crystal; symmetry; functional; result
Y₂SrH₈; Immm, No. 71; r2SCAN; "H–H nearest-neighbor distance 2.19 Å; Y–H nearest-neighbor distance 2.21 Å; Sr–H nearest-neighbor distance 2.39 Å"
AuTiZr₂C; P4/mmm, No. 123; r2SCAN; "Ti–C nearest-neighbor distance 2.10 Å; Zr–C nearest-neighbor distance 2.25 Å; Zr–Au nearest-neighbor distance 3.08 Å"